Calculated properties

Q: What does DFT-r2SCAN give for Li3SbS4 in P-42m?
A: The unit cell volume is 167.3 Å³ and the number of atoms in the cell is 8.

Q: What does DFT-HSE06 give for HgPb2S3 in Cmcm?
A: The unit cell volume is 603.4 Å³ and the number of atoms in the cell is 24.